- NbMn4Ni4As4 (I4/m): DFT-PBE conventional cell volume 358.8 Å³, number of formula units Z 2
- orthorhombic Co3P (tricobalt phosphide) (Cmcm): DFT-r2SCAN cell volume V 179.7 Å³, number of formula units Z 4